{"formula": "LiNiH₃", "sg": "Pm3̄m", "case": "n-type conduction", "xc": "r2SCAN + spin-orbit coupling", "remark": "The undoped crystal's own electrons and holes change the coefficient by 10 μV/K or more up to 10²¹ per cm³ at 300 K, up to 10²¹ at 600 K and up to 10²¹ at 900 K, and the second set's often at heavier doping and lower temperature too. Those values hang on the overlap, and on giving electrons and holes the same relaxation time. r2SCAN can close a real gap. HSE06 gives these bands no gap", "thermoelectric power at 900 K and a carrier density of 1e+18 cm⁻³ [uV/K]": -5, "thermoelectric power at 900 K and a carrier density of 1e+19 cm⁻³ [uV/K]": -5, "thermoelectric power at 900 K and a carrier density of 1e+20 cm⁻³ [uV/K]": -5, "thermoelectric power at 900 K and a carrier density of 1e+21 cm⁻³ [uV/K]": -5}
{"formula": "NbNi₉Sb₂", "sg": "P4/mmm", "xc": "r²SCAN", "magnetic moment per atom [μB/atom]": 0.0}
{"formula": "Sr4OBr6", "sg": "P63mc", "xc": "r²SCAN", "NLO coefficient d_powder [pm/V]": 0.26, "maximum SHG coefficient d for parallel pump and harmonic polarizations [pm/V]": 0.32, "nonlinear optical Miller delta δM [pm/V]": 0.021}
{"formula": "Tl₂CrTi₂S₆", "sg": "P1̄", "xc": "r²SCAN", "spacing between the uppermost valence band and the next one of like spin [eV]": 0.60}
{"formula": "LiAcSnSe3", "sg": "P21/m", "xc": "r2SCAN+rVV10", "ΔEf [eV per atom]": -1.4}
{"formula": "Mg5Ag", "sg": "Cm", "xc": "r²SCAN", "modulus of rigidity [GPa]": 26.6, "Young's modulus [GPa]": 66.8, "Poisson coefficient": 0.26, "density [g/cm^3]": 3.04, "bulk modulus of elasticity [GPa]": 45.9, "universal anisotropy index (5G_V/GR + KV/KR − 6)": 0.43}
{"formula": "a-O₆₆.₆₇Zr₃₃.₃₃", "case": "Tl_Zr, mean over sites", "xc": "HSE06", "remark": "this method missed its lab check; a learned potential made the glass", "E_vert(-2→-1) referenced to the valence band maximum [eV]": 2.23, "vertical CTL (-2 → -1) depth from the CBM [eV]": 2.98, "E_vert(-2→-3) referenced to the valence band maximum [eV]": 4.20, "vertical CTL (-2 → -3) depth from the CBM [eV]": 1.01, "E_vert(-3→-2) referenced to the valence band maximum [eV]": 1.60, "vertical CTL (-3 → -2) depth from the CBM [eV]": 3.61}
{"formula": "half-Heusler GdPdSb", "xc": "vdW-DF-cx+U", "highest spin moment of any atom [μB]": 6.896}
{"formula": "LiCrN2", "sg": "I-42d", "xc": "SCAN", "maximum magnetic moment on an individual atom [μB]": 1.01, "Js [T]": 0.27, "absolute DOS spin polarization at EF [%]": 100, "energy of the lowest non-ferromagnetic order relative to the ferromagnetic state [meV per magnetic atom]": 70}
{"formula": "DyNiP", "sg": "P63/mmc", "case": "(0001) surface, ending in half a plane of Dy over Ni", "xc": "r²SCAN", "surface energy per unit area [J m-2]": 1.9}
{"formula": "La₆Ga₁₁TaO₂₈", "sg": "C2", "xc": "r²SCAN", "average volume of lanthanum atoms by Bader partitioning [Å³]": 18.8, "average volume of gallium atoms by Bader partitioning [Å³]": 8.3, "average volume of tantalum atoms by Bader partitioning [Å³]": 8.9, "average volume of oxygen atoms by Bader partitioning [Å³]": 14.0}
{"formula": "RuCo₆Ag₃", "sg": "P3m1", "xc": "PBEsol", "lowest zone-center optical phonon frequency (negative if imaginary) [1/cm]": 29.96}
{"formula": "Tl₂MnScO₆", "sg": "P1", "xc": "r²SCAN", "absolute local spin moment on Mn including SOC [μB]": 3.22}
{"formula": "MnAuZn₂", "sg": "I4̄m2", "xc": "r²SCAN", "normalized volume derivative of the magnetic moment, (V/M)(dM/dV)": 0.41, "bulk modulus of elasticity [GPa]": 113}
{"formula": "PbSi₄C", "sg": "Imm2", "case": "-3.6% uniaxial strain along [010], other dimensions held", "xc": "HISS", "calculated band-gap energy [eV]": 0.0}
{"formula": "HfZrTa2NbC5", "sg": "Imm2", "case": "-1.5% biaxial strain in the (001) plane", "xc": "r²SCAN", "lattice parameter a [Å]": 3.166, "lattice parameter b [Å]": 4.474, "c-axis length [Å]": 16.23, "density [g/cm^3]": 11.33, "mean nearest-neighbour distance [Å]": 2.233, "d_min(Ta–first shell) [Å]": 2.226}